Computed values

r²SCAN+U predicts that IrNi₂O₆Zn (space group R3) has a bulk modulus B of 170 GPa.
r²SCAN+rVV10 predicts that amorphous Te–O–Li–Nb (22.2 at.% Te, 66.7 at.% O, 2.8 at.% Li and 8.3 at.% Nb) (remark: a learned potential made the glass; this method failed its lab check; its conductivities tend to be low) has an Allen-Feldman thermal conductivity at 100 K of 0.305 W/(m K), an Allen-Feldman thermal conductivity at 150 K of 0.399 W/(m K), an Allen-Feldman thermal conductivity at 200 K of 0.466 W/(m K), an Allen-Feldman thermal conductivity at 250 K of 0.515 W/(m K), an Allen-Feldman thermal conductivity at 400 K of 0.597 W/(m K) and an Allen-Feldman thermal conductivity at 500 K of 0.623 W/(m K).
HSE06 predicts that Ba₂IrNbO₆ (space group P6₃mc) has a calculated E_g^dir of 3.30 eV, a calculated fundamental gap including spin–orbit effects of 3.05 eV, a calculated density of 8.02 g/cc and an energy above the convex hull of competing phases of 9 meV per atom.
r²SCAN+rVV10 gives Zn3ZrS5 (space group Pmc21) an atomic volume of 20.7 Å^3/atom.
r²SCAN gives AgO₂Pd (space group P2/m) a Pugh's ratio B/G of 3.83, a compressional wave velocity of 4.84 km s⁻¹, a transverse sound velocity of 2.13 km s⁻¹, a Debye sound velocity v_D of 2.41 km s⁻¹, a θ_Debye of 303 K and a κ_ph,min of 0.91 W/(m K).
r²SCAN predicts that V4GeC2Sb (space group P-6m2) has an EFG V_zz (Ge) of -17.2 ×10²¹ V/m², a Ge-site field-gradient asymmetry parameter of 0.00, an unsigned quadrupole coupling constant (QCC) of Ge of 81.3 MHz, a position of the highest-frequency peak in the germanium NQR spectrum of 13.6 MHz, an EFG V_zz (C) of 0.17 ×10²¹ V/m² and a C-site field-gradient asymmetry parameter of 0.00.
r²SCAN+U+rVV10 shifted to the HSE06 gap gives Br₈Fe₂Pd (space group C2/m) a n(0) of 2.11, an ion-clamped dielectric constant of 4.45, a refractive index at 589 nm of 2.31, a long-wavelength birefringence of 0.212, a birefringence value (Δn) at λ = 589 nm of 0.294 and a direct-transition absorption onset at α = 1 × 10⁴ cm⁻¹ of 2.50 eV.
r²SCAN predicts that B₂BaS₄ (space group P2₁/c) has a DOS effective mass m_d* of the conduction band of 1.1 m₀, a conduction-band effective DOS at 300 K of 3e+19 cm⁻³, a gap to the next-higher conduction band of 0.02 eV, an effective mass (holes) of 1.8 m₀, a m*_DOS,h of 3.2 m₀ and a N_V (300 K) of 1.4e+20 cm⁻³.